a learned potential (on structures that it relaxed and DFT didn't) predicts that BaCaB$_4$C$_4$ (P4/nbm) (ion: Ba, by: vacancy, directions: 1) has an E$_m$(V_Ba) along the lowest-barrier path (MLIP) of 1.13 eV.